Computed values

## hexagonal Dy$_2$Co$_7$B$_3$ (space group P6/mmm)
r2SCAN results
net moment of the non-4f electrons: 5.65 μB per formula unit
non-4f contribution to the magnetisation: 0.48 T